DFT results

1. hexagonal LaNi₃Pd₂ (space group #191): r2SCAN logarithmic derivative of the magnetic moment with respect to volume 1.55, K 137 GPa
2. triclinic Ca₂CuIrO₆ (space group #2): r2SCAN logarithmic derivative of the magnetic moment with respect to volume 0.19, K 110 GPa
3. VMnGa (space group I4mm): r2SCAN logarithmic derivative of the magnetic moment with respect to volume 1.17, K 103 GPa
4. CaZrRuO6 (space group P-31c): r2SCAN logarithmic derivative of the magnetic moment with respect to volume 0.03, K 92.3 GPa
5. ZrFeNiAl (space group F-43m): r2SCAN logarithmic derivative of the magnetic moment with respect to volume 2.66, K 140 GPa
6. schreibersite (Fe₂NiP): r2SCAN logarithmic derivative of the magnetic moment with respect to volume 0.89, K 182 GPa
7. orthorhombic Au₃Yb (space group #59): r2SCAN logarithmic derivative of the magnetic moment with respect to volume -0.42, K 100 GPa
8. tetragonal In₄MgTi₂ (space group #139): r2SCAN logarithmic derivative of the magnetic moment with respect to volume 1.82, K 69.5 GPa
9. orthorhombic CoFe₃ (space group #65): r2SCAN logarithmic derivative of the magnetic moment with respect to volume 0.44
10. tetragonal Mn₄P₄Ta₅ (space group #87): r2SCAN logarithmic derivative of the magnetic moment with respect to volume 3.03, K 205 GPa
11. W2CrFe3 (space group R-3m): r2SCAN logarithmic derivative of the magnetic moment with respect to volume 3.10, K 199 GPa
12. YTaGe (space group P4/nmm): r2SCAN logarithmic derivative of the magnetic moment with respect to volume -0.28, K 111 GPa
13. monoclinic Ge₂MnS₆Sr (space group #15): r2SCAN+rVV10 logarithmic derivative of the magnetic moment with respect to volume 0.03, K 31.7 GPa
14. MnPt2 (space group I41/amd): r2SCAN logarithmic derivative of the magnetic moment with respect to volume 0.43, K 205 GPa
15. monoclinic C₃CrWY₂ (space group #8): r2SCAN logarithmic derivative of the magnetic moment with respect to volume 8.99, K 149 GPa
16. tetragonal AlCr₂Ni₉ (space group #123): r2SCAN logarithmic derivative of the magnetic moment with respect to volume 2.38, K 194 GPa